First-principles data

With r²SCAN+rVV10, we obtain for arsenopyrite-type RuSbTe a unit-cell volume (Z = 4) of 265.2 Å³.

With DFT-PBE, we obtain for monoclinic As6Bi5Sb (Cm) a cell volume of 707.2 Å³ and a number of atoms in the cell of 24.